{"compound": "YZn10Ga2", "space_group": "Fmmm", "method": "r2SCAN meta-GGA", "colour parameter L*": 88, "a* value": -1, "CIELAB yellow-blue coordinate b*": -1, "C*": 2}
{"compound": "trigonal InAl2As2Bi", "space_group": "P3m1, #156", "system": "cell parameters taken from InAl2As2Sb", "method": "HSE06 hybrid DFT", "calculated lowest direct band-gap energy E_dir [eV]": 0.397}
{"compound": "tetragonal AgCd2GaO4", "space_group": "I-42m, #121", "method": "HSE06 hybrid DFT", "calculated E_gap [eV]": 1.12}
{"compound": "orthorhombic Cd2BeO3", "space_group": "Cmc2_1, #36", "system": "Al substitutional on Be", "method": "r2SCAN with HSE06 band edges", "remark": "further charges may be stable; Its formation energy is below zero at every Fermi level, so either the crystal takes up this defect in bulk, or a competing phase that would limit it isn't listed", "ε(+/0) − Ev [eV]": 2.12, "Ec − ε(+/0) [eV]": 0.03}
{"compound": "triclinic YbSe4Br6", "space_group": "P-1, #2", "method": "r2SCAN+rVV10", "DOS spin polarization at EF [%]": -100}
{"compound": "rocksalt indium(II) telluride", "method": "DFT-LDA", "density of states N(E) averaged over approximately EF ± 0.2 eV [states/eV per atom]": 0.432, "average electron speed at the Fermi level [10⁵ m/s]": 10.73}
{"compound": "monoclinic Ag2CdSnSe3S", "space_group": "Cm, #8", "method": "Meep, on r2SCAN+rVV10 with the gap of HSE06", "extinction ratio of the wire grid at 365 nm [dB]": 7.5, "365 nm transmittance as a wire-grid polarizer [%]": 82}
{"compound": "trigonal Sr3Cu4As4", "space_group": "P-3m1, #164", "method": "r2SCAN meta-GGA", "colour parameter L*": 69, "a* value": -8, "CIELAB yellow-blue coordinate b*": 9, "C*": 12}
{"compound": "monoclinic ZnTiAs2O6", "space_group": "Cm, #8", "method": "r2SCAN meta-GGA", "εs": 10.9}
{"compound": "monoclinic Mg2Ag8Sn", "space_group": "C2/m, #12", "method": "r2SCAN meta-GGA", "σ_abs/V for a small spherical nanoparticle in water at λ = 400–700 nm [μm²/μm³]": 18, "σ_abs/V for a small spherical nanoparticle in water at λ = 700–1350 nm [μm²/μm³]": 2.1}
{"compound": "monoclinic Sr2Mg2SiSn", "space_group": "P2_1/m, #11", "method": "vdW-DF-cx", "remark": "doubtful: it includes the strain energy of another functional's geometry", "formation enthalpy [eV/atom]": -0.57}
{"compound": "tetragonal Pb3S2Se", "space_group": "I4/mmm, #139", "system": "pressure: 1 GPa", "method": "SCAN+rVV10", "average volume per atom [Å³ per atom]": 26.6}
{"compound": "TaB2(10-12) (P6/mmm) on top of AuSn(10-11) (P6_3/mmc)", "method": "r2SCAN+rVV10", "work of separation [J/m²]": 2.87, "minimum distance across the interface d_min [Å]": 2.16}
{"compound": "Pd2AuGe4", "space_group": "R-3m", "method": "r2SCAN meta-GGA", "remark": "metallic, and in good metals electrons carry most of the heat", "ratio of bulk modulus to shear modulus": 5.88, "longitudinal sound velocity [km s⁻¹]": 3.86, "transverse sound velocity [km s⁻¹]": 1.44, "average speed of sound [km s⁻¹]": 1.63, "ΘD [K]": 185, "κ_min [W m⁻¹ K⁻¹]": 0.54}
{"compound": "hexagonal VCoGa", "space_group": "P6_3/mmc, #194", "method": "r2SCAN meta-GGA", "worst-axis ρ0λ [×10⁻¹⁶ Ω m²]": 13.2}
{"compound": "monoclinic CeCuBr6", "space_group": "C2/m, #12", "method": "r2SCAN+rVV10", "E_above_hull [meV/atom]": 65, "cohesive energy of the solid [eV/atom]": 3.36, "density [g/cm³]": 4.51}
{"compound": "NaIrCl4", "space_group": "C2/m", "method": "r2SCAN+rVV10", "me* [m₀]": 1.50}
{"compound": "C40 CrSi2", "space_group": "P6222", "method": "r2SCAN meta-GGA", "compressive thermal stress along a per unit temperature rise in a fixed cell at room temperature [MPa/K]": 4.8, "∂Pb/∂T at constant strain at room temperature [MPa/K]": 4.8, "thermal pressure coefficient along the c axis at room temperature [MPa/K]": 4.6}
{"compound": "monoclinic La3Pd2Sn4", "space_group": "C2/m, #12", "method": "r2SCAN meta-GGA", "imaginary part of the dielectric constant due to interband transitions at 3 eV": 12, "imaginary part of the dielectric constant due to interband transitions at 5 eV": 9.0}
{"compound": "monoclinic NiSe3O9", "space_group": "Cc, #9", "method": "r2SCAN+U", "effective mass of holes in the b direction [m₀]": 5.1, "valence-band hole effective mass at an angle of 6° to the reciprocal axis c* [m₀]": 8.2, "hole effective mass at 6° from the a axis [m₀]": 29}
{"compound": "triclinic NaHfCl14", "space_group": "P1, #1", "method": "HSE06 hybrid DFT", "max. abs. magnetic moment per Cl atom (within atomic spheres) [Bohr magnetons]": 0.45}
{"compound": "orthorhombic PbHfS3", "space_group": "Pnma, #62", "system": "electron carriers", "method": "r2SCAN + spin-orbit coupling", "S at carrier concentration 1e+18 cm⁻³ and T = 300 K [uV/K]": -574, "S at carrier concentration 1e+19 cm⁻³ and T = 300 K [uV/K]": -377, "S at carrier concentration 1e+20 cm⁻³ and T = 300 K [uV/K]": -187, "S at carrier concentration 1e+21 cm⁻³ and T = 300 K [uV/K]": -60}
{"compound": "Cs3Be2F8", "space_group": "R-3m", "method": "r2SCAN meta-GGA", "first-neighbor distance r(Be–F) [Å]": 1.55, "first-neighbor distance r(Cs–F) [Å]": 3.03}
{"compound": "Mn3RuGaSb5", "space_group": "P63mc", "method": "r2SCAN+rVV10", "average volume per atom [Å³ per atom]": 22.6}